First-principles data

r2SCAN run on tetragonal LiSrN (No. 131) (remark: without LO-TO splitting) finished: highest phonon wavenumber at q = 0 (without LO–TO splitting) = 609 cm^-1
r2SCAN+rVV10 run on triclinic Ag2TeS (No. 1) finished: hole effective mass mh* at 15° to the [11−1] axis = 0.76 m0, hole effective mass mh* at 16° to the [1−11] axis = 0.91 m0, hole effective mass mh* at 12° to the [011] axis = 3.2 m0
r2SCAN and r2SCAN+rVV10 run on monoclinic SbTeI (antimony telluroiodide) (No. 12) finished: electronic contribution to the dielectric constant = 10.9, ionic contribution to the dielectric constant = 32.3, index of refraction (n) = 3.30, Δn = 1.054, normal-incidence reflectance below the band gap = 0.286, electronic polarizability = 19.6 Å³ per formula unit
r2SCAN shifted to the HSE06 gap run on rhombohedral Ba3La3Ti4NbO18 (No. 160) finished: n⊥c (λ = 589 nm) = 2.33, refractive index for 589 nm light polarised parallel to the c-axis = 2.26